Calculated properties

formula	space group	system	method	remark	result
Fm-3m ZrN(100) on P-4m2 HgCdTe2(001) [zincblende (100)]	-	-	r2SCAN+rVV10 with HSE06 band edges	this method failed a lab check: a barrier's change between two metals on one substrate	barrier height ΦBn -0.205 eV; barrier height ΦBp 0.637 eV
α-calcium fluoride	-	O–Y defect pair (O_F–Y_Ca)	HSE06	the host may rearrange around O_F–Y_Ca(+2)	spin magnetic moment in the +2 charge state 0 Bohr magnetons
Cs2SnI4Br2	C2/m	-	r2SCAN+rVV10	-	Vzz at the I nucleus 56.1 ×10²¹ V/m²; (Vxx − Vyy)/Vzz at the I site 0.00; modulus of the iodine nuclear quadrupole coupling e²Qq/h 934 MHz; highest NQR transition frequency for I 280 MHz; Vzz at the Br nucleus 36.6 ×10²¹ V/m²; (Vxx − Vyy)/Vzz at the Br site 0.01
SiC2N4	Pn-3m	biaxial ε∥ = +2.4%, (111) plane	evGW@r2SCAN	-	strong-absorption onset (α = 10 μm⁻¹) 8.410 eV; optical reflectance for 589 nm light 4.061 %; 589 nm refractive index 1.505; extinction coefficient k at 589 nm 0.000; 193 nm refractive index 1.692; extinction coefficient k at 193 nm 0.000
InRhSbO6	P-31c	-	r2SCAN	-	magnetic Curie temperature 134 K; mean-field ordering temperature 187 K; paramagnetic Curie–Weiss temperature 187 K; energy width of the spin-wave spectrum 138 meV
SrPdGa3(1 1 0) surface	Cmcm	terminated by Ga over 2 Ga	r2SCAN	-	work function φ 3.87 eV
KYMgBr6	P-31c	-	r2SCAN+rVV10	-	volume 33.2 Å^3/atom
LaIrCuGa5	Imm2	-	r2SCAN	-	lightness (L*) 80; a* value 0.00; b* 2; metric chroma C*ab 2
Rb3Ce2PuS6	C2/m	-	r2SCAN+rVV10	-	energy separation to the next valence band of the same spin 0.00 eV; energy spacing ΔE between the α- and β-spin valence-band tops 2.13 eV
Bi3In5S12	C2/m	S antisite on the In site, Wyck. 2a, frac. coords. 0 0 0	r2SCAN with HSE06 band edges	-	(+/0) charge transition level above the VBM 0.75 eV; (+/0) charge transition level below the CBM 1.34 eV; (0/-) charge transition level above the VBM 0.78 eV; (0/-) charge transition level below the CBM 1.31 eV
SrAu2Ga5	Immm	-	r2SCAN	-	average Bader volume per Sr atom 19.2 Å3; average Bader volume per Au atom 25.7 Å3; average Bader volume per Ga atom 17.8 Å3
ZrGe2O6	P-31m	-	r2SCAN	-	volume 10.5 Å^3/atom
Zr3NiIrAuAl3	P-6	-	r2SCAN	-	interband ε2 at 0.5 eV 21; interband ε2 at 0.75 eV 31; interband ε2 at 1 eV 38; interband ε2 at 1.25 eV 36; interband ε2 at 1.5 eV 31; interband ε2 at 2 eV 24
Ag2SnTe2	Pm	-	r2SCAN+rVV10	-	C11 39.3 GPa; C12 18.2 GPa; C13 17.9 GPa; C22 56.5 GPa; C23 39.4 GPa; C33 52.3 GPa
MoIrSi	Pnma	-	PBEsol	-	average DOS within approximately ±0.4 eV of the Fermi level 0.709 states/eV per atom; Voigt–Reuss–Hill shear modulus 114.8 GPa; aggregate Young's modulus Y (VRH) 303.4 GPa; Poisson's ratio νH in the Hill approximation 0.322; longitudinal wave velocity of the polycrystalline aggregate 5.897 km/s; shear sound speed (polycrystalline) 3.025 km/s
Sr3Ce2HfP6	C2/m	-	r2SCAN+rVV10	-	energy above the convex hull 10 meV/atom; cohesive energy 5.00 eV atom⁻¹; density 5.00 g cm⁻³; formation enthalpy with spin-orbit coupling -1.465 eV atom⁻¹
lanthanum hafnate (110) (Fd-3m) with an antimony trisulfide (100) (Pnma) overlayer	-	-	r2SCAN+rVV10 with HSE06 band edges	-	valence-band offset (Sb2S3 minus La2Hf2O7) 1.89 eV; conduction-band offset (Sb2S3 minus La2Hf2O7) -2.23 eV
ordered Rb2PdSe0.5S1.5	Cm	-	PBEsol	-	shear sound speed (polycrystalline) 1.896 km/s; Debye temperature from elastic constants 211.6 K
Bi6MoO12	R-3	electrons	r2SCAN + spin-orbit coupling	-	thermopower S with 1e+18 carriers/cm³ at 300 K -538 μV/K; thermopower S with 1e+19 carriers/cm³ at 300 K -346 μV/K; thermopower S with 1e+20 carriers/cm³ at 300 K -193 μV/K; thermopower S with 1e+21 carriers/cm³ at 300 K -96 μV/K
NiRu2Ir3	C2/m	-	r2SCAN	-	intraband plasma frequency 6.03 eV; rms electron group velocity at EF 4.62 ×10⁵ m/s; product of electrical resistivity ρ and carrier mean free path λ 6.85 ×10⁻¹⁶ Ω m²; lowest free-carrier plasma energy 5.59 eV; highest plasma frequency ωp in any direction 6.63 eV; ρλ along the most favorable axis 5.70 ×10⁻¹⁶ Ω m²
Nb4MoTe4	I4/m	-	r2SCAN	-	shear modulus 33 GPa; modulus of elasticity 84 GPa
AcCrPuO6	P-31c	-	HSE06	-	calculated band gap 1.87 eV
Cu2Ga2SeS3	C2	Se vacancy	r2SCAN with HSE06 band edges	-	(2+/0) charge transition level above the VBM 0.21 eV; (2+/0) charge transition level below the CBM 1.72 eV; (0/-) charge transition level above the VBM 1.52 eV; (0/-) charge transition level below the CBM 0.41 eV; (-/2-) charge transition level above the VBM 1.70 eV; (-/2-) charge transition level below the CBM 0.23 eV
CuPd2S4	Cmmm	-	r2SCAN	-	intraband plasma frequency 2.36 eV; rms electron group velocity at EF 4.67 ×10⁵ m/s; product of electrical resistivity ρ and carrier mean free path λ 49.8 ×10⁻¹⁶ Ω m²; lowest free-carrier plasma energy 0.81 eV; highest plasma frequency ωp in any direction 3.85 eV; ρλ along the most favorable axis 21.1 ×10⁻¹⁶ Ω m²